Calculated properties

NbCu (space group R-3m) was studied in PBEsol, where its conventional cell volume (hexagonal axes) equals 88.95 Å³ and its number of atoms in the cell equals 6.
NbTaSe5 (space group C2/m) was studied in r2SCAN, where its conventional cell volume equals 797.6 Å³, its number of atoms in the cell equals 28 and its volume per atom equals 28.49 Å³.
Pb2Ge3C5 (space group C2) was studied in PBE, where its conventional cell volume equals 290.7 Å³ and its number of atoms in the cell equals 20.
fcc Ar was studied in HSE06+D3, where its conventional cell volume equals 170.1 Å³ and its number of atoms in the cell equals 4.
Sr12Au6Al (space group Im-3) was studied in r2SCAN, where its conventional cell volume equals 1370 Å³ and its number of atoms in the cell equals 38.
orthorhombic Fe7C3 (space group Pnma) was studied in vdW-DF3-opt2, where its conventional cell volume equals 354.8 Å³ and its number of formula units Z equals 4.
Within LDA, Sb (space group I4_1/amd) is found to have a conventional cell volume (4 atoms) of 112.2 Å³.
MgTe (space group F-43m) was studied in r2SCAN, where its conventional cell volume equals 270.3 Å³ and its number of formula units Z equals 4.
Within r²SCAN-L, Zn2AuLuY2 (space group P-3m1) is found to have a conventional cell volume of 133.5 Å³ and a number of atoms in the cell of 6.
Within HSE12s, Sb3Ga2N4As (space group R3m) is found to have a conventional cell volume (hexagonal axes, Z = 3) of 584.7 Å³.
Within rVV10, ordered HfBr2.5Cl0.5 (space group Amm2) is found to have a conventional cell volume (16 atoms) of 471.1 Å³ and a volume per atom of 29.44 Å³.
wurtzite CdO was studied in PET-OMat-S (machine-learned potential), where its conventional cell volume equals 68.31 Å³ and its number of atoms in the cell equals 4.
Within HSE06, NbTa2AsN2 (space group Amm2) is found to have a conventional cell volume (Z = 2) of 152.8 Å³ and a volume per atom of 12.74 Å³.
Ga2CuRh4Sc (space group P4/mmm) was studied in r2SCAN, where its conventional cell volume equals 111.0 Å³, its number of formula units Z equals 1 and its volume per atom equals 13.88 Å³.
Within SevenNet-l3i5+D3(BJ) (machine-learned potential), Sr4ZnCdBi4 (space group Cm) (remark: doubtful: it relaxed to a cell whose proportions differ from the given one's by over 8%) is found to have a conventional cell volume (20 atoms) of 656.8 Å³ and a volume per atom of 32.84 Å³.
Ni3InN (space group Pm-3m) was studied in r2SCAN, where its conventional cell volume equals 56.50 Å³ and its number of formula units Z equals 1.